First-principles data

Within r2SCANh, ZnAlAsS (space group Pmn2₁, #31) is found to have a cell volume of 508.3 Å³ and a number of atoms in the cell of 24.

Within GFN1-xTB (tight binding), TiPt₂S₂Se₄ (space group P3m1, #156) (remark: doubtful: it relaxed to a cell whose proportions differ from the given one's by over 8%) is found to have a cell volume (Z = 1) of 161.4 Å³.

NaCd (space group Fd-3m, #227) was studied in r2SCAN, where its cell volume equals 381.1 Å³, its number of atoms in the cell equals 16 and its volume per atom equals 23.82 Å³.

Within PBE+D3(BJ), SbTaC₂ (space group R3m, #160) is found to have a cell volume (hexagonal axes) of 217.3 Å³, a number of formula units Z of 3 and a volume per atom of 18.11 Å³.

Ca3MnN3 (space group P63/m) was studied in r2SCAN, where its cell volume (Z = 2) equals 222.3 Å³.

Within MACE-MPA-0 (machine-learned potential), ordered ZrSi₀.₅Ge₀.₅O₄ (space group Pmmm, #47) is found to have a cell volume (12 atoms) of 134.7 Å³ and a volume per atom of 11.22 Å³.

CoNiP (space group P4/nmm) was studied in PBEsol, where its cell volume (Z = 2) equals 63.24 Å³.

Within r2SCAN+U, Li₅FeF₈ (space group Cmmm, #65) is found to have a cell volume (28 atoms) of 276.6 Å³.

Within PBEsol, SbNbO₄ (space group I4₁/a, #88) is found to have a cell volume (24 atoms) of 300.0 Å³.

Co5Pd (space group Amm2) was studied in PBEsol, where its cell volume (24 atoms) equals 267.9 Å³ and its volume per atom equals 11.16 Å³.

Within r2SCAN, Hf3ZrO8 (space group I-42m) is found to have a cell volume of 264.7 Å³ and a number of formula units Z of 2.

Mn3Co4Sn (space group I4/mmm) was studied in r2SCAN, where its cell volume (Z = 2) equals 197.1 Å³.

NiAs-type BeSe was studied in r2SCAN, where its cell volume equals 59.35 Å³, its number of atoms in the cell equals 4 and its volume per atom equals 14.84 Å³.

Within r2SCAN+SOC, Hf₂MoPd (space group Cmmm, #65) is found to have a cell volume of 144.3 Å³, a number of atoms in the cell of 8 and a volume per atom of 18.04 Å³.

CoPt₂Ni₃GeSi₅ (space group Pmm2, #25) was studied in PBEsol, where its cell volume (Z = 1) equals 151.1 Å³.

Ba2TmNbO6 (space group Fm-3m) was studied in r2SCAN, where its cell volume (40 atoms) equals 592.8 Å³.

Within PET-MAD-S 1.6+D3(BJ) (machine-learned potential), C₄H₄BI₃N₂ (space group P-1, #2) is found to have a cell volume of 484.1 Å³ and a number of formula units Z of 2.

Within PET-OMAD-S (machine-learned potential), Y₆AlGaSe₄ (space group C2/m, #12) is found to have a cell volume of 574.8 Å³ and a number of formula units Z of 2.

Within r2SCAN, Sc₃SiN₂ (space group P6₃/mmc, #194) is found to have a cell volume (12 atoms) of 165.5 Å³.

LiMnF₄ (space group P2₁/c, #14) was studied in r2SCAN+U+rVV10, where its cell volume (Z = 2) equals 128.8 Å³.

PtCu (space group Cmmm) was studied in PBE, where its cell volume (4 atoms) equals 56.87 Å³.

SrScCuSeTe₂ (space group Cmcm, #63) was studied in HSE06, where its cell volume (24 atoms) equals 622.8 Å³.

Within MACE-MPA-0+D3(BJ) (machine-learned potential), SrCaZnP₂ (space group Cmc2₁, #36) is found to have a cell volume (Z = 4) of 446.1 Å³ and a volume per atom of 22.31 Å³.

Sr₂RuSnO₆ (space group I4/m, #87) was studied in PBEsol, where its cell volume (Z = 2) equals 253.4 Å³.